When AgZn2AlTe4 (#121) is calculated with DFT-LDA, the unit cell volume (16 atoms) is 458.0 Å³.

When LiLuIn2 (Fm-3m) is calculated with GGA-PBE, the unit cell volume (Z = 4) is 370.9 Å³ and the volume per atom is 23.18 Å³.

We ran r²SCAN on TiGeAs (#129) and found that its conventional cell volume is 99.57 Å³, its number of formula units Z is 2 and its volume per atom is 16.59 Å³.

We ran r²SCAN on Ca2InAl (#123) and found that its conventional cell volume is 107.9 Å³, its number of atoms in the cell is 4 and its volume per atom is 26.98 Å³.

We ran PET-MAD-S 1.6 (machine-learned potential) on B2 CoAl (Pm-3m) and found that its cell volume is 22.44 Å³ and its number of formula units Z is 1.

We ran GGA-PBEsol on zinc-blende boron phosphide (#216) and found that its cell volume is 92.42 Å³ and its number of formula units Z is 4.

We ran r²SCAN on Ti2WAl2C4 (#166) and found that its unit cell volume (hexagonal axes, 27 atoms) is 300.5 Å³.

We ran r²SCAN on Ni2CuSn4 (R-3m) and found that its conventional cell volume (hexagonal axes, 21 atoms) is 391.4 Å³ and its volume per atom is 18.64 Å³.